DFT results

With r²SCAN, we obtain for orthorhombic YMgO<sub>4</sub>B (space group Pnma, No. 62) a Fröhlich α (electrons) of 3.49, an electron polaron stabilization energy of 193 meV, an electron polaron effective mass of 1.4 m₀, a hole–LO-phonon Fröhlich coupling α<sub>h</sub> of 7.05 and an average LO phonon energy of 52 meV.
With r²SCAN, we obtain for orthorhombic scandium nickel boride (ScNi<sub>2</sub>B<sub>4</sub>) (space group Immm, No. 71) an elastic stiffness C11 of 486 GPa, an elastic stiffness C12 of 102 GPa, an elastic stiffness C13 of 99.2 GPa, an elastic stiffness C22 of 363 GPa, an elastic stiffness C23 of 118 GPa and an elastic stiffness C33 of 528 GPa.
With r²SCAN+SOC, we obtain for orthorhombic Sc-Pd-Ga compound ScPdGa(001) (space group Pnma, No. 62) (15.0 Å thin film) a DOS within ~0.2 eV of E<sub>F</sub> of 0.679 states/eV per atom.
With r²SCAN+rVV10 with HSE06 band edges, we obtain for cubic KMgF<sub>3</sub>(100) on tetragonal LaOF(001) a valence band offset ΔE<sub>v</sub> (positive if lower in LaOF) of -3.55 eV and a conduction band offset ΔE<sub>c</sub> (positive if lower in LaOF) of -0.15 eV.